r²SCAN gives Sc3Hf2NbN6 (C2/m, monoclinic) a plasma frequency of 5.07 eV, a rms Fermi velocity of 5.84 ×10⁵ m/s, a resistivity times mean free path of 11.9 ×10⁻¹⁶ Ω m², a lowest plasma frequency of 4.41 eV, a highest plasma frequency of 5.49 eV and a resistivity times mean free path along best axis of 10.6 ×10⁻¹⁶ Ω m².

r²SCAN predicts that Sc2SiC (C2/c, monoclinic) has a plasma frequency of 1.68 eV, a rms Fermi velocity of 4.24 ×10⁵ m/s, a resistivity times mean free path of 83.4 ×10⁻¹⁶ Ω m², a lowest plasma frequency of 0.92 eV, a highest plasma frequency of 2.37 eV and a resistivity times mean free path along best axis of 48.4 ×10⁻¹⁶ Ω m².

r²SCAN gives LaGa2Al (C2/m) a plasma frequency of 2.60 eV, a rms Fermi velocity of 6.02 ×10⁵ m/s, a resistivity times mean free path of 46.3 ×10⁻¹⁶ Ω m², a lowest plasma frequency of 2.19 eV, a highest plasma frequency of 2.87 eV and a resistivity times mean free path along best axis of 40.2 ×10⁻¹⁶ Ω m².

r²SCAN gives La4PtSn3 (Pmm2, orthorhombic) a plasma frequency of 2.35 eV, a rms Fermi velocity of 3.17 ×10⁵ m/s, a resistivity times mean free path of 30.8 ×10⁻¹⁶ Ω m², a lowest plasma frequency of 1.18 eV, a highest plasma frequency of 3.07 eV and a resistivity times mean free path along best axis of 18.7 ×10⁻¹⁶ Ω m².

r²SCAN predicts that Al4Si (I4/m, tetragonal) has a plasma frequency of 11.37 eV, a rms Fermi velocity of 14.0 ×10⁵ m/s, a resistivity times mean free path of 5.53 ×10⁻¹⁶ Ω m², a lowest plasma frequency of 11.33 eV, a highest plasma frequency of 11.38 eV and a resistivity times mean free path along best axis of 5.49 ×10⁻¹⁶ Ω m².

r²SCAN gives Ta3Mn8Si (P3m1) a plasma frequency of 1.20 eV, a rms Fermi velocity of 0.97 ×10⁵ m/s, a resistivity times mean free path of 36.4 ×10⁻¹⁶ Ω m², a lowest plasma frequency of 1.16 eV, a highest plasma frequency of 1.22 eV and a resistivity times mean free path along best axis of 35.8 ×10⁻¹⁶ Ω m².

r²SCAN gives Ca3Pt8In (R3m, rhombohedral) a plasma frequency of 3.67 eV, a rms Fermi velocity of 4.58 ×10⁵ m/s, a resistivity times mean free path of 18.4 ×10⁻¹⁶ Ω m², a lowest plasma frequency of 3.43 eV, a highest plasma frequency of 3.79 eV and a resistivity times mean free path along best axis of 17.1 ×10⁻¹⁶ Ω m².

r²SCAN gives Pu2C3-type Y2C3 a plasma frequency of 1.38 eV, a rms Fermi velocity of 1.98 ×10⁵ m/s and a resistivity times mean free path of 55.0 ×10⁻¹⁶ Ω m².